DFT results

MgFeO4 [Pnc2]; PBEsol; unit cell volume (Z = 2) 117.8 Å³; volume per atom 9.820 Å³
Te2Se [R3m]; MACE-MPA-0+D3(BJ) (machine-learned potential); volume of the unit cell (hexagonal axes) 262.9 Å³; number of formula units Z 3
ScAu2 [I4/mmm]; PET-OMAD-S (machine-learned potential); unit cell volume (6 atoms) 106.8 Å³
V3MoO6 [R3]; r²SCANh; cell volume V (hexagonal axes, Z = 3) 311.4 Å³
TiPdSi [Pnma]; PBEsol; conventional cell volume 173.4 Å³; number of formula units Z 4
Pt2RhAuZn2 [I4/mmm]; HISS (remark: doubtful: it relaxed to a cell whose proportions differ from the given one's by over 8%); cell volume V (Z = 4) 349.3 Å³
CrB3 [R-3m]; PET-OMat-S (machine-learned potential); unit cell volume (hexagonal axes, Z = 6) 190.3 Å³; volume per atom 7.927 Å³
Fe2AlGe [P4/mmm]; PBEsol; cell volume V 45.34 Å³; number of atoms in the cell 4
LiBeSb [P63mc]; PBEsol; unit cell volume (Z = 2) 99.41 Å³; volume per atom 16.57 Å³
La4Ni3PtSi4 [C2]; MACE-MPA-0 (machine-learned potential); unit cell volume (24 atoms) 505.0 Å³
Ba2YBi2 [Ibam]; r²SCAN+rVV10; volume of the unit cell (20 atoms) 851.8 Å³
Sn2Cd3Se2Te3 [C2/m]; PBEsol; cell volume V (20 atoms) 529.5 Å³
CaSiAs2 [I-42d]; r²SCAN; unit cell volume 386.6 Å³; number of formula units Z 4
AlSiS [R-3m]; r²SCAN+D3(BJ); volume of the unit cell (hexagonal axes, Z = 6) 382.3 Å³; volume per atom 21.24 Å³
Al2PAs [P-4m2]; LDA; unit-cell volume 84.51 Å³; number of formula units Z 1
Mg2YSi2 [P4/mmm]; HSEsol; unit cell volume (Z = 1) 98.57 Å³; volume per atom 19.71 Å³
TaRuIrAl [Pmmm]; HSEsol; unit cell volume 57.75 Å³; number of formula units Z 1
LuY2Fe9 [R-3m]; PBEsol; unit cell volume (hexagonal axes) 505.5 Å³; number of atoms in the cell 36
thiogallate-type cadmium aluminum selenide; PET-OMAD-S+D3(BJ) (machine-learned potential); conventional cell volume 337.4 Å³; number of atoms in the cell 14
Sm3Rh2 [R-3]; PBE; cell volume V (hexagonal axes, Z = 9) 1116 Å³
CsLiTeBr4Cl2 [C2]; MACE-MPA-0+D3(BJ) (machine-learned potential); cell volume V (18 atoms) 647.7 Å³; volume per atom 35.98 Å³
Nb3SeS3 [P63/m]; r²SCAN+rVV10; cell volume V 283.9 Å³; number of formula units Z 2
PbGe2Br3Cl3 [P31m]; rev-vdW-DF2; volume of the unit cell (9 atoms) 259.6 Å³
AcGeN [C2/m]; r²SCAN+rVV10; cell volume 257.8 Å³; number of formula units Z 4
rubidium hexafluorobromate [R-3m]; PET-MAD-S 1.6 (machine-learned potential); volume of the conventional unit cell (hexagonal axes) 392.5 Å³; number of atoms in the cell 24; volume per atom 16.35 Å³
AlZr2SiTe2 [P-4m2]; r²SCAN+rVV10; volume of the conventional unit cell (6 atoms) 128.6 Å³
Zn5S3F4 [P-4m2]; r²SCAN+rVV10; cell volume V (Z = 1) 194.0 Å³; volume per atom 16.17 Å³
CaCd3O4 [Pm-3m]; r²SCAN; unit cell volume (8 atoms) 105.4 Å³
Fe7Pt [Im-3m]; SevenNet-0 (machine-learned potential); cell volume 200.0 Å³; number of formula units Z 2
PtLi8 [I4/mmm]; PET-OMat-S (machine-learned potential); volume of the unit cell (18 atoms) 305.4 Å³
Ta3W2 [I4/mmm]; r²SCAN; unit cell volume (10 atoms) 170.3 Å³
In2AlSb2As [P3m1]; PBE; unit cell volume (Z = 1) 192.0 Å³